{"formula": "thallium actinium neptunium oxide (Tl4AcNp3O12)", "sg": "Im-3m", "xc": "r²SCAN", "energy above the convex hull [meV atom⁻¹]": 43, "atomisation energy per atom [eV per atom]": 5.48, "theoretical density [g/cc]": 9.55, "formation energy with SOC [eV per atom]": -2.521}
{"formula": "EuVSi2O7", "sg": "C2", "xc": "r2SCAN+U", "Drude plasma frequency [eV]": 0.33, "RMS Fermi velocity [×10⁵ m/s]": 0.56, "ρλ [×10⁻¹⁶ Ω m²]": 270, "minimum plasma energy ħω_p [eV]": 0.23, "largest intraband plasma frequency [eV]": 0.47, "best-axis ρλ [×10⁻¹⁶ Ω m²]": 142}
{"formula": "1T-PtS2", "sg": "P-3m1", "case": "H in an interstitial position", "xc": "r2SCAN+rVV10 with HSE06 band edges", "remark": "further charges may be stable", "zero-phonon line for hole capture in charge state -1 [eV]": 0.78, "reorganisation energy λ for hole capture by a centre of charge -1 [eV]": 0.16, "average phonon energy for hole capture in charge state -1 [meV]": 123, "ΔEb (classical, nonradiative hole capture, q = -1) [eV]": 0.61, "peak photon energy emitted if hole capture by the -1 charge state is radiative [eV]": 0.62, "photoluminescence linewidth at room temperature for recombination of a valence-band hole with the defect in charge state -1 [eV]": 0.33}
{"formula": "Ge3P4", "sg": "P-43m", "xc": "r²SCAN", "E(VB) − E(VB−1) [eV]": 0.00}